First-principles data

- Ba2GdPaO6 in Fm-3m, No. 225: DFT-r2SCAN cell volume V (Z = 4) 696.0 Å³
- Na4MoN2O2 in P-1: DFT-r2SCAN volume of the conventional unit cell (18 atoms) 266.7 Å³, volume per atom 14.82 Å³
- TiRhNi4 in F-43m, No. 216: DFT-PBEsol unit cell volume (24 atoms) 279.5 Å³
- Sn2CuIn in P-6m2, No. 187: DFT-r2SCAN unit cell volume (4 atoms) 94.36 Å³